DFT results

At the PBEsol+D3(BJ) level, MgCdHgZnO4 (space group Cm) shows a MgCd2ZnO4–MgHg2ZnO4 mixing energy (Cm endmembers as reference) of -1.229 meV atom⁻¹.